First-principles data

Compound  Symmetry  System  Method  Remark  Result
CoIrF6  P-3, trigonal  -  PET-OMat-S (machine-learned potential)  -  transverse elastic wave velocity in the polycrystal 2.079 km/s; Debye temperature from elastic wave velocities 290.1 K
glassy Ge0.36Te0.64  -  -  r2SCAN+rVV10  a learned potential made the glass  harmonic heat capacity at 500 K 0.229 J g⁻¹ K⁻¹; harmonic heat capacity at 600 K 0.229 J g⁻¹ K⁻¹
Ag2Al2Te3Se  C2, monoclinic  F atom occupying a Te lattice site, Wyckoff position 2a (0, 0.71, 0)  r2SCAN+rVV10 with HSE06 band edges  -  (+/−) CTL above the VBM 1.07 eV; (+/−) CTL below the CBM 1.00 eV
glassy Hf0.49Al0.4Zn0.11O1.69  -  -  r2SCAN+rVV10  a learned potential made the glass; this method failed its lab check; its conductivities tend to be low  κ at 300 K in the Allen-Feldman model 0.857 W/mK; heat diffusivity at 300 K 0.333 mm²/s